Calculated properties

Within r2SCAN+U, CaMn$_{3}$(CO$_{3}$)$_{4}$ (space group R32) is found to have a formation energy per atom of -2.01 eV per atom. Within r2SCAN, BaAg7Zn5 (space group Imm2) is found to have an interband ε$_{2}$ at 3 eV of 5.0 and an interband ε$_{2}$ at 5 eV of 4.7. Within r2SCAN, Y$_{3}$Rh$_{2}$Au (space group P4/mmm) (remark: metallic, and in good metals electrons carry most of the heat) is found to have a B/G of 3.26, a longitudinal sound velocity v$_{L}$ of 4.14 km s⁻¹, a S-wave velocity V$_{S}$ of 1.93 km s⁻¹, a Debye-averaged speed of sound of 2.17 km s⁻¹, a Θ$_{D}$ of 235 K and a minimum phonon thermal conductivity of 0.58 W m⁻¹ K⁻¹. Hf3Zr3CoBi2 (space group P-62m) (+0.5% biaxial strain in the (0001) plane) was studied in PET-MAD-S 1.6 (machine-learned potential), where its atomic volume equals 21.9 Å3/atom. Within HSE06+D3(BJ), n-decane (C$_{10}$H$_{22}$) is found to have a CBM effective mass of 2.42 m_0. Within DD-r2SCANH with spin-orbit coupling, Ag$_{2}$GaBS$_{4}$ (space group I$\bar{4}$) is found to have a calculated band gap of 3.11 eV. monoclinic Na2 S6 Sr2 U1 (space group C2/m) was studied in r2SCAN+rVV10, where its atomic volume equals 26.0 Å3/atom. Within r2SCAN+U, ZnCr(BO$_{3}$)$_{2}$ (space group R$\bar{3}$) is found to have an electron effective mass in the ab plane of 1.2 m_0 and an electron effective mass m$_{e}$* along the c direction of 4.5 m_0.